Within r2SCAN+rVV10, Pd2CsSb [P6_3/mmc] is found to have a bulk modulus of 44 GPa. TiBaO3 [Amm2] ([001]–[010] shear strain: +1.5%) was studied in r2SCAN meta-GGA, where its lowest optical phonon at the zone centre (negative if imaginary) equals -73.53 cm⁻¹, its mean electronic relative permittivity equals 5.303 and its long-wavelength refractive index (mean over directions) equals 2.303. As measured, unstrained TiBaO3 (P4mm) has an electronic permittivity of 5.8 (from n squared). As measured, unstrained TiBaO3 (orthorhombic, Amm2) has a refractive index of 2.395 (at 589 nm, least principal value). Within DFT (PBEsol), Ba2Cu3NiP8 [P-4m2] is found to have a volume of 18.1 Å³/atom. MnCsBr3 [P6_3/mmc] was studied in r2SCANh, where its computed least direct gap equals 4.59 eV. BaMgPF [P4/nmm] was studied in r2SCAN meta-GGA, where its elastic constant (C11) equals 112 GPa, its elastic constant (C12) equals 17.8 GPa, its elastic constant (C13) equals 35.0 GPa, its elastic constant (C33) equals 70.8 GPa, its elastic constant (C44) equals 29.7 GPa and its elastic constant (C66) equals 32.6 GPa. C11H12CuMoN2O9P2 [P-1] was studied in r2SCAN+rVV10, where its energy above hull equals 182 meV/atom, its cohesive energy equals 5.08 eV/atom and its density equals 2.34 g/cm³. antifluorite K2O [Fm-3m] (at T = 300 K) was studied in r2SCAN meta-GGA, where its median free path (heat carriers) equals 10 nm, its median speed (heat carriers) equals 2.9 km/s and its median lifetime (heat carriers) equals 3.2 ps. Within r2SCAN+rVV10, AgBi3 [P-3m1] is found to have a density of 9.91 g/cm³, an energy above competing phases of 25 meV/atom, a cohesive energy of 2.68 eV/atom and a states at Fermi level of 0.14 per eV per atom.